Simulation summary

compound & symmetry & system & theory & result \\
\hline
RbLiWO$_{4}$ & I-4 & - & DFT-LDA & lowest optical phonon at the zone centre (negative if imaginary) 92.13 cm⁻¹ \\
MgCdS2 & R3m & - & r²SCAN & lowest optical phonon at the zone centre (negative if imaginary) 61.03 cm⁻¹; mean lattice thermal conductivity at 300 K 13.19 W/(m K); lattice thermal conductivity across the c axis at 300 K 14.98 W/(m K); lattice thermal conductivity along the c axis at 300 K 9.594 W/(m K); mean lattice thermal conductivity at 300 K with a single isotope of each element 13.73 W/(m K) \\
BaCaO2 & P4/mmm & - & GGA-PBEsol & lowest optical phonon at the zone centre (negative if imaginary) -217.2 cm⁻¹ \\
CrNi$_{3}$As$_{2}$ & Ibam & - & PET-OMat-S (machine-learned potential) & lowest optical phonon at the zone centre (negative if imaginary) -25.29 cm⁻¹ \\
Li$_{2}$GeSe$_{3}$ & Imm2 & biaxially strained by +2% in the (001) plane & HSE & lowest optical phonon at the zone centre (negative if imaginary) 57.31 cm⁻¹ \\
chalcostibite copper antimony disulfide & - & under uniaxial strain of -1.6% in the [010] direction & r²SCAN & lowest optical phonon at the zone centre (negative if imaginary) 36.12 cm⁻¹ \\
CaCuRuGe$_{2}$ & I-4m2 & - & MACE-MPA-0 (machine-learned potential) & lowest optical phonon at the zone centre (negative if imaginary) 91.84 cm⁻¹ \\
HgB$_{2}$C$_{8}$N$_{8}$ & P-3m1 & +3% biaxial strain in (0001), no Poisson relaxation & rVV10 & lowest optical phonon at the zone centre (negative if imaginary) 48.96 cm⁻¹ \\